Simulation summary

compound & space group & theory & upper bound on the polarization switching barrier [meV per atom] & upper bound to the double-well depth of the polar distortion [meV per atom] & upper bound on the theoretical polarization switching field [MV/cm] & total-energy difference E(nonpolar reference) − E(polar) [meV per atom] \\
\hline
AgBO2 & Cc & r²SCAN & 69.9 & 69.9 & 170 & 69.9 \\